Simulation summary

Compound, Space group, Theory, Result
La2BiO2, "P21/c, monoclinic", r2SCAN meta-GGA, cell volume V 477.8 Å³; number of formula units Z 4
Rh2TaIn, "Pmmm, orthorhombic", r2SCAN meta-GGA, unit cell volume 64.72 Å³; number of atoms in the cell 4
Eu2O2Te, "I4/mmm, tetragonal", r2SCAN meta-GGA, unit cell volume (Z = 2) 211.7 Å³
Ir3Ge2Te, "P21/c, monoclinic", DFT-LDA, unit cell volume (Z = 4) 397.7 Å³
zinc bis(trifluoromethanesulfonyl)imide, "P21/c, monoclinic", r2SCAN+rVV10, unit cell volume 764.5 Å³; number of formula units Z 2; volume per atom 12.33 Å³
Li2BiPuO6, "R-3, rhombohedral", r2SCAN+U, "volume of the unit cell (hexagonal axes, Z = 3) 387.6 Å³; volume per atom 12.92 Å³"
LaNi3PtAl6, "Amm2, orthorhombic", r2SCAN meta-GGA, conventional cell volume (Z = 2) 341.1 Å³; volume per atom 15.50 Å³
aluminum monosulfide, "R3m, rhombohedral", r2SCAN+rVV10, volume of the conventional unit cell (hexagonal axes) 262.0 Å³; number of formula units Z 6